Simulation summary

Q: What does Eliashberg theory (on r2SCAN's linear response, with PBEsol's spin-orbit correction) give for V₆IrSi (space group #210)?
A: The γ (r2SCAN, with SOC correction if any) is 24.45 mJ/(mol K²), the anisotropic Eliashberg Tc with the r2SCAN functional (incl. SOC correction, if any) is 2.5 K, the λ_ep is 0.52, the superconducting T_c within the isotropic approximation to Eliashberg theory is 2.5 K, the superconducting gap variation across the Fermi surface (r2SCAN, SOC-corrected where applicable) is 16 % and the intrinsic London penetration depth from r²SCAN, with any correction for spin-orbit coupling is 99 nm.

Task: estimate the Eliashberg theory (on r2SCAN's linear response, with PBEsol's spin-orbit correction) result for SrLa₃Te₄ (space group #65).
Answer: γ (r2SCAN, with SOC correction if any) 14.69 mJ/(mol K²), anisotropic Eliashberg Tc with the r2SCAN functional (incl. SOC correction, if any) 0.1 K, λ_ep 0.38, superconducting T_c within the isotropic approximation to Eliashberg theory 0.1 K, intrinsic London penetration depth from r²SCAN, with any correction for spin-orbit coupling 62 nm and ξ_clean (r²SCAN, incl. spin-orbit coupling correction, if any) 4981 nm

Task: estimate the Eliashberg theory (on r2SCAN's linear response, with PBEsol's spin-orbit correction) result for mitrofanovite Pt₃Te₄.
Answer: γ (r2SCAN, with SOC correction if any) 7.06 mJ/(mol K²), anisotropic Eliashberg Tc with the r2SCAN functional (incl. SOC correction, if any) 0.0 K, λ_ep (r2SCAN, with any SOC correction) 0.31, r2SCAN superconducting transition temperature from isotropic Eliashberg theory including any spin-orbit correction 0.0 K, λ_ep⟨(ħω)²⟩ 51.6 meV² and r2SCAN logarithmically averaged phonon energy ħω_log, with the spin-orbit coupling correction if any 10.0 meV

Q: What does r2SCAN with the coupling to phonons give for CaNiBN (space group #129) (spin-orbit: if heavy)?
A: The γ (r2SCAN, with SOC correction if any) is 1.53 mJ/(mol K²).